Calculated properties

CuMoCa2 [#63] by DFT-r2SCAN (remark: the magnetic order is undecided) -> maximum on-site magnetic moment 0.02 μB, saturation magnetization 0.00 T, Fermi-level spin polarization magnitude 2 %
In2BaO4 [#227] by DFT-r2SCAN -> In–O nearest-neighbor distance 2.22 Å, Ba–O nearest-neighbor distance 2.45 Å
In2Ni4YCa [#25] by DFT-r2SCAN -> 11 component of the elastic stiffness tensor in Voigt notation 152 GPa, 12 component of the elastic stiffness tensor in Voigt notation 66.7 GPa, 13 component of the elastic stiffness tensor in Voigt notation 67.0 GPa, 22 component of the elastic stiffness tensor in Voigt notation 156 GPa, 23 component of the elastic stiffness tensor in Voigt notation 32.0 GPa, 33 component of the elastic stiffness tensor in Voigt notation 143 GPa
Bi2TeI [#166], -2.4% (0001) biaxial strain by rev-vdW-DF2 -> calculated bandgap energy 0.00 eV